DFT results

ilmenite-type lithium metaarsenate, at 600 K
functional: r2SCAN
median speed (heat carriers along the best direction): 3.9 km/s
median lifetime (heat carriers along the best direction): 4.0 ps

AgIn$_{5}$Se$_{8}$ (P$\bar{4}$2m, No. 111), at 300 K
functional: r2SCAN+rVV10
median speed (heat carriers along the worst direction): 1.1 km/s
median lifetime (heat carriers along the worst direction): 40 ps